First-principles data

Within HSE06+SOC, hole-type charge carriers in o-phosphorus(V) oxide (remark: The holes are so heavy that they may hop rather than move in bands, which the calculation assumes) is found to have a Seebeck coefficient at 600 K (doping 1e+18 per cm³) of 860 μV/K, a Seebeck coefficient at 600 K (doping 1e+19 per cm³) of 661 μV/K, a Seebeck coefficient at 600 K (doping 1e+20 per cm³) of 463 μV/K and a Seebeck coefficient at 600 K (doping 1e+21 per cm³) of 268 μV/K.
Hole-type charge carriers in AlCdAsSe [R3m, no. 160] was studied in r2SCAN+SOC, where its Seebeck coefficient at 600 K (doping 1e+18 per cm³) equals 572 μV/K, its Seebeck coefficient at 600 K (doping 1e+19 per cm³) equals 378 μV/K, its Seebeck coefficient at 600 K (doping 1e+20 per cm³) equals 210 μV/K and its Seebeck coefficient at 600 K (doping 1e+21 per cm³) equals 89 μV/K.
Within HSE06+SOC, hole-type charge carriers in wurtzite gallium(III) nitride is found to have a Seebeck coefficient at 600 K (doping 1e+18 per cm³) of 709 μV/K, a Seebeck coefficient at 600 K (doping 1e+19 per cm³) of 511 μV/K, a Seebeck coefficient at 600 K (doping 1e+20 per cm³) of 315 μV/K and a Seebeck coefficient at 600 K (doping 1e+21 per cm³) of 136 μV/K.
Hole-type charge carriers in Au5Cs7O2 [Immm, no. 71] was studied in r2SCAN+SOC (remark: The undoped crystal's own electrons and holes change the coefficient by 10 μV/K or more up to 10¹⁹ per cm³ at 900 K, and the second set's often at heavier doping and lower temperature too. Those values, of which some even have their sign reversed, hang on the gap, and on giving electrons and holes the same relaxation time. r2SCAN usually makes a gap too narrow. HSE06 gives these bands a gap of 1.71 eV), where its Seebeck coefficient at 600 K (doping 1e+18 per cm³) equals 669 μV/K, its Seebeck coefficient at 600 K (doping 1e+19 per cm³) equals 474 μV/K, its Seebeck coefficient at 600 K (doping 1e+20 per cm³) equals 274 μV/K and its Seebeck coefficient at 600 K (doping 1e+21 per cm³) equals 65 μV/K.